Computed values

compound & space group & functional & conventional cell volume [Å³] & number of formula units Z & volume per atom [Å³] \\
\hline
La6Au5Ga & Immm & r2SCAN & 645.4 & 2 & 26.89 \\